First-principles data

Compound	Space group	Case	Theory	Result
Ba₂In₂O₅ (barium indate)	Ima2	gap: own, wavelength: 589, thickness: 500	r²SCAN with independent particles and r²SCANh's gap	spread of the onset of absorption between polarisations 0.16 eV; absorption coefficient at 589 nm 0.00 per μm; limiting solar efficiency of a film 500 nm thick 3.6 %; electronic permittivity by independent particles 3.96
Cu₂CdGeTe₄	I4̄2m	-	r²SCAN+rVV10 with independent particles and HSE06's gap	spread of the onset of absorption between polarisations 0.01 eV; electronic permittivity by independent particles 12.42; limiting solar efficiency of a film 500 nm thick 21.2 %; absorption coefficient at 589 nm 30.81 per μm